crystal; space group; theory; remark; fraction of the bulk semilocal band gap retained at the surface [%]
MgSiAs₂; Pna2₁, no. 33; derived from a search for surface states (r²SCAN); may differ on a face or cut of like energy; 84
MgCd2O3; Cmc21; derived from a search for surface states (r²SCAN); may differ on a face or cut of like energy; 90